DFT results

r2SCAN+rVV10 predicts that trigonal MoHg₂P₂S₂ (P3m1) has a total magnetic moment of 0.00 μB/formula unit.

r2SCAN+rVV10 predicts that monoclinic RbSiHSe (P2₁/m) has a total magnetic moment of 0.00 μB/formula unit.

r2SCAN+rVV10 predicts that tetragonal Hg₇Cd₂₄TaTe₃₂ (P4̄2m) (remark: the magnetic order is undecided) has a total magnetic moment of 2.22 μB/formula unit.

r2SCAN meta-GGA predicts that CsUAgSe3 (Cmcm) has a total magnetic moment of 2.00 μB/formula unit.

r2SCAN meta-GGA predicts that Sc2Pd3Ga (P-3m1) has a total magnetic moment of 0.00 μB/formula unit.

HSE06 hybrid DFT gives tetragonal Fe₄Al₃Si (P4/mmm) (remark: doubtful: it relaxed to a cell whose proportions differ from the given one's by over 8%; other calculations of this phase find no net moment) a total magnetic moment of 5.09 μB/formula unit.

HSE06 hybrid DFT gives tetragonal LaBiV₂O₈ (I4̄m2) a total magnetic moment of 0.00 μB/formula unit.

r2SCAN meta-GGA predicts that trigonal Y₃Zr₂N₄ (P3̄m1) has a total magnetic moment of 0.00 μB/formula unit.

HSE06 hybrid DFT predicts that rhombohedral Li₂CaCu₂P₂ (R3̄m) has a total magnetic moment of 0.00 μB/formula unit.

r2SCAN+rVV10 gives GaAlHfS5 (P-3m1) a total magnetic moment of 0.00 μB/formula unit.

r2SCAN meta-GGA predicts that antiperovskite La₃InO (Pm3̄m) has a total magnetic moment of 0.00 μB/formula unit.

r2SCANh gives tetragonal Mg₁₅PbSn₁₆P₃₂ (I4̄) a total magnetic moment of 0.00 μB/formula unit.

r2SCAN+rVV10 gives tetragonal HfSn₃O₅ (I4mm) a total magnetic moment of 0.00 μB/formula unit.

GGA-PBEsol gives orthorhombic Fe₄Pt₃Ni (Pmmm) (remark: another spin order may be lower) a total magnetic moment of 12.89 μB/formula unit.

r2SCAN meta-GGA predicts that MnFePdGa (F-43m) (remark: another spin order may be lower) has a total magnetic moment of 6.11 μB/formula unit.

MS-PBEl gives cubic Cs₂UBr₆ (Fm3̄m) a total magnetic moment of 2.00 μB/formula unit.